Task: estimate the DFT (r2SCAN) result for TlMgSm (space group P-62m).
Answer: mass per unit volume 7.98 g/cc, energy relative to competing phases -131 meV/atom and DOS at the Fermi level 0.10 per eV per atom